First-principles data

Compound	Symmetry	Method	ħω_ph at 50% of cumulative ρ(77 K) [meV]
MgPdAgIn	F-43m	r2SCAN	8.4
HfGeTe	P4/nmm	r2SCAN	16
Er3Ir3Ga8	Immm	r2SCAN	11
NiAs-type rhodium monotelluride	-	PBEsol + spin-orbit coupling	9.6
Y2Au2In	P4/mbm	r2SCAN	7.2
Rh5Zn4Ga	P4/mmm	r2SCAN	13
SrPd2As2	I4/mmm	r2SCAN	6.3
MgPd2Sb	Fm-3m	PBEsol + spin-orbit coupling	6.2
Ti2Si	I4/mcm	r2SCAN	23
C15 LaPt2	Fd-3m	PBEsol + spin-orbit coupling	9.3
CaPd5As2	Immm	r2SCAN	9.0
Ti3TaN4	Pm-3m	PBEsol + spin-orbit coupling	21
Ca2PdZn2	Immm	r2SCAN	10
ThNi2B2C	I4/mmm	PBEsol + spin-orbit coupling	14
Pt2PdIn	P4/mmm	r2SCAN	10
Ba5Al5Sn	P-6m2	r2SCAN	8.8
Hf2Ni	I4/mcm	PBEsol + spin-orbit coupling	10
Ti5Ge4	Pnma	PBEsol	17
Zr6ON2	Pnnm	r2SCAN	19
WAl12	Im-3	r2SCAN	19
monoclinic Nb6C5	C2/m	r2SCAN	22
L12 MgAg3	-	r2SCAN	10
CsCl-type ScZn	-	r2SCAN	11
Hf4CN3	Pm-3m	PBEsol + spin-orbit coupling	15